{"compound": "ZrAsBr", "space_group": "No. 59", "method": "r2SCAN+D4, averaged at 300 K", "⟨mh*⟩ [m_0]": 0.28}
{"compound": "ScSI", "space_group": "No. 59", "method": "r2SCAN+rVV10, averaged at 300 K", "⟨mh*⟩ [m_0]": 0.49}
{"compound": "MgSbAsO6", "space_group": "P312", "method": "PBE, averaged at 300 K", "⟨mh*⟩ [m_0]": 4.85}
{"compound": "BiNbO₂Cl₄", "space_group": "No. 6", "method": "r2SCAN+rVV10, averaged at 300 K", "⟨mh*⟩ [m_0]": 1.91}